DFT results

Sc2AsTe (space group P63/mmc), (10-12) surface / GGA-PBEsol / γ_surf: 1.06 J m-2
alpha-lithium nitridovanadate, calculated at 300 K / r²SCAN / frequency below which phonons contribute 50% of κ_L in 100 nm grains: 136 cm⁻¹ / frequency below which phonons contribute 90% of κ_L in 100 nm grains: 410 cm⁻¹